First-principles data

Co2AuSe4 [Fd-3m]
functional: r²SCAN+rVV10
average volume per atom: 18.6 Å³ per atom

trigonal Al<sub>3</sub>NiRu [P3m1, no. 156]
functional: r2SCAN meta-GGA
average volume per atom: 14.5 Å³ per atom

Mo8Mn [I4/mmm]
functional: r2SCAN meta-GGA
average volume per atom: 15.4 Å³ per atom

hexagonal Y<sub>2</sub>CS [P6<sub>3</sub>/mmc, no. 194]
functional: r2SCAN meta-GGA
average volume per atom: 19.2 Å³ per atom